Formula & Space group & Theory & Result \\
\hline
Ge2As2O & Cmc21 & r2SCAN0+SOC & volume of the conventional unit cell (Z = 4) 427.9 Å³; volume per atom 21.40 Å³ \\
PtAs & No. 194 & HSE06 & unit cell volume 69.99 Å³; number of atoms in the cell 4 \\
LaZn2Ga2 & I4/mmm & r2SCAN & volume of the unit cell 195.2 Å³; number of formula units Z 2; volume per atom 19.52 Å³ \\
RuZrN$_{2}$ & No. 164 & PBE & unit cell volume 44.70 Å³; number of formula units Z 1 \\
neodymium oxyselenide & No. 164 & r2SCAN & cell volume (5 atoms) 97.85 Å³; volume per atom 19.57 Å³ \\
ZnCoSb & No. 216 & LDA & conventional cell volume 190.4 Å³; number of formula units Z 4 \\
2H-vanadium(IV) selenide & - & r2SCAN+rVV10 & conventional cell volume (Z = 2) 123.7 Å³ \\
Dy$_{4}$Ba$_{3}$O$_{9}$ & No. 155 & PBE & conventional cell volume (hexagonal axes, Z = 3) 834.2 Å³ \\
Fe$_{2}$YGeSi & No. 107 & r2SCAN & cell volume (10 atoms) 161.5 Å³; volume per atom 16.15 Å³ \\
Ga$_{4}$Pt$_{4}$Y$_{3}$ & No. 71 & r2SCAN & conventional cell volume 415.8 Å³; number of formula units Z 2 \\
Zn$_{2}$InMo & No. 123 & r2SCAN+SOC & volume of the conventional unit cell (4 atoms) 68.73 Å³ \\
Ga$_{2}$Au$_{4}$YLa$_{5}$ & No. 107 & HSEsol & unit-cell volume (24 atoms) 612.6 Å³; volume per atom 25.53 Å³ \\